First-principles data

We ran r²SCAN+rVV10 on BiSbSeS3 [C2/m] and found that its cell volume V (Z = 4) is 605.0 Å³.

We ran r²SCAN+rVV10 on Pb₇PoBr₁₂ [R3̄] and found that its cell volume V (hexagonal axes, 60 atoms) is 2314 Å³.

When half-Heusler DyPtBi is calculated with r²SCAN, the unit-cell volume (12 atoms) is 298.9 Å³.

We ran r²SCAN on Na₂LiInF₆ [P2₁/c] and found that its volume of the unit cell is 240.0 Å³ and its number of formula units Z is 2.

We ran PET-OMat-S (machine-learned potential) on Pt₂Te [P6₃/mmc] and found that its cell volume (Z = 2) is 119.7 Å³.

We ran GGA-PBE on KBiF₄ [I4₁/amd] and found that its volume of the conventional unit cell (Z = 4) is 406.6 Å³ and its volume per atom is 16.94 Å³.

When SrPb₂SnO [P4/mmm] is calculated with DFT-LDA, the unit cell volume is 122.7 Å³ and the number of formula units Z is 1.

We ran r²SCAN on NiCu₃ [I4/mmm] and found that its cell volume V (16 atoms) is 177.9 Å³.

When stannite Cu₂CdSiTe₄ [I4̄2m] is calculated with BEEF-vdW, the unit cell volume is 472.1 Å³, the number of atoms in the cell is 16 and the volume per atom is 29.50 Å³.

When La₂SbTe [P4/mmm] is calculated with r²SCAN+rVV10, the cell volume is 136.8 Å³ and the number of atoms in the cell is 4.

We ran r²SCAN on Mg6Pt5Au [Cmmm] and found that its cell volume (24 atoms) is 377.5 Å³ and its volume per atom is 15.73 Å³.

We ran GGA-PBE on NbTaSi₂ [Amm2] and found that its unit cell volume is 128.6 Å³, its number of formula units Z is 2 and its volume per atom is 16.08 Å³.

When Th₃SbAs₃ [P4̄] is calculated with r²SCAN+rVV10, the volume of the conventional unit cell is 734.2 Å³, the number of formula units Z is 4 and the volume per atom is 26.22 Å³.

When Co₅In₃ [Im3̄m] is calculated with r²SCAN, the cell volume is 226.4 Å³ and the number of formula units Z is 2.

We ran PET-MAD-S 1.6 (machine-learned potential) on Na₆ZnTl₂ [C2/m] (remark: doubtful) and found that its volume of the conventional unit cell is 516.3 Å³ and its number of formula units Z is 2.

When LaPd₂Ge₃ [I4/mmm] is calculated with r²SCAN, the unit-cell volume is 474.0 Å³ and the number of atoms in the cell is 24.

We ran r²SCAN on WO₂ (tungsten(IV) oxide) [P2₁/c] and found that its unit-cell volume is 120.3 Å³, its number of formula units Z is 4 and its volume per atom is 10.03 Å³.

When Rb₂NaIrCl₆ [I4/m] is calculated with DFT-LDA, the unit cell volume is 477.4 Å³ and the number of atoms in the cell is 20.

When K₂NaIrF₆ [Fm3̄m] is calculated with GGA-PBEsol, the unit cell volume is 593.4 Å³ and the number of atoms in the cell is 40.

When NaKSe [R3̄m] is calculated with PBEsol+D3, the unit cell volume (hexagonal axes, 18 atoms) is 570.9 Å³ and the volume per atom is 31.72 Å³.

When La₂CdSi₂ [Immm] is calculated with r²SCAN, the unit-cell volume is 250.7 Å³ and the number of atoms in the cell is 10.

We ran r²SCAN on fluorite-type mercury difluoride and found that its conventional cell volume is 170.8 Å³, its number of formula units Z is 4 and its volume per atom is 14.23 Å³.

When Ti₂MoGa [P4/mmm] is calculated with SCAN+rVV10, the unit cell volume (Z = 1) is 62.33 Å³.

When Cs₂AgGaCl₆ [P3̄m1] is calculated with GGA-PBE, the conventional cell volume is 317.5 Å³ and the number of atoms in the cell is 10.